| Compound | Space group | System | Functional | Remark | Result | measured |
|---|---|---|---|---|---|---|
| monoclinic AuS2Sb | P21, #4 | - | r²SCAN+rVV10 | - | formation energy -0.15 eV per atom | - |
| rhombohedral B4CNb2Ti | R-3m, #166 | - | the learned potential PET-MAD, at its own relaxed structure and not DFT's | - | mean atomic volume of the MLFF-optimized structure 9.53 Å³/atom; formation energy from a machine learning potential at its own optimized geometries -0.894 eV per atom; ML-potential decomposition energy (negative if stable, all structures relaxed with the same potential) -5 meV atom⁻¹ | - |
| wurtzite SZn | - | uniaxial [0001] strain of +1% | DFT (PBEsol) | - | calculated electronic band gap 2.10 eV | unstrained SZn (2H, P63mc): band gap = 3.91 eV (2 K, gap at Gamma) |
| rhombohedral CrNaSe2 | R-3m, #166 | - | hybrid DFT (HSE06) | - | calculated electronic band gap 1.42 eV | - |
| V3Fe5H | P4/mmm | - | DFT (r2SCAN) | - | formation energy -0.08 eV per atom | - |
| BiBO3 | R3m | - | hybrid DFT (HSE06) | - | calculated minimum direct band gap 4.91 eV | - |
| monoclinic PS4SrTl | P21/m, #11 | - | r²SCAN+rVV10 | - | D_calc 4.08 g/cc; energy above the lowest-energy combination of other phases 10 meV atom⁻¹; cohesive energy per atom 3.97 eV per atom | - |
| rhombohedral CNTi2 | R-3m, #166 | - | DFT (PBE) | - | D_calc 5.12 g/cc; energy above the lowest-energy combination of other phases -13 meV atom⁻¹; cohesive energy per atom 7.23 eV per atom; N(E_F) 0.35 per eV per atom | - |
| trigonal ordered Ge0.25Si0.75 | P3m1, #156 | uniaxial [0001] strain of -1.5% | DFT (r2SCAN) | - | unit cell dimension a 3.874 angstrom; c 6.296 angstrom; D_calc 3.184 g/cc; average nearest-neighbor distance 2.357 angstrom; shortest Ge–neighbor distance in the first coordination shell 2.378 angstrom; first-shell Ge bond distance (max.) 2.391 angstrom | - |
| rhombohedral Al4C3 | - | under 8 GPa pressure | DFT (PBEsol) | - | lowest optical phonon frequency at Γ (imaginary shown as negative) 166.3 cm⁻¹; κ_l,avg (300 K) 34.14 W/mK; basal-plane (⊥ c) lattice thermal conductivity at T = 300 K 36.19 W/mK; c-axis κ_lat at 300 K 30.05 W/mK; average κ_L at 300 K (isotopically pure) 34.20 W/mK | - |
| monoclinic BeNbO4Rb | P21, #4 | - | DFT (r2SCAN) | - | ε_inf 3.04; min ω_opt(Γ) 50 cm⁻¹; highest zone-centre vibrational frequency including the LO shift 948 cm⁻¹ | - |
| Ca2CrReO6 | R-3 | - | r²SCAN+rVV10 | - | maximum magnetic moment on an individual atom 2.20 Bohr magnetons; J_s 0.10 T; absolute spin polarisation at the Fermi level 100 %; energy change from FM to the most stable non-FM ordering -169.1 meV per magnetic atom | - |
| triclinic CrMo2O12W | P1, #1 | - | PET-OMat-S (machine-learned potential) | doubtful: the cell and its end members may not have kept one structure | mixing energy relative to WMoO6 and CrMoO6 in the P21 structure 30.52 meV atom⁻¹ | - |
| trigonal Nd3O6Tm | P3m1, #156 | - | DFT (r2SCAN) | - | formation energy -3.68 eV per atom | - |
| rhombohedral PbSe3Si | R3m, #160 | - | TPSS | doubtful: it includes the strain energy of another functional's geometry | formation energy -0.27 eV per atom | - |
| CsOs2P2 | I4/mmm | (001) surface | r²SCAN+rVV10 | - | surface energy per unit area 0.53 J/m² | - |